Simulation summary

Compound	Space group	Method	Unit cell volume (Z = 1) [Å³]
PbZr<sub>2</sub>AsTe<sub>2</sub>	P-4m2	r2SCAN+rVV10+SOC	142.7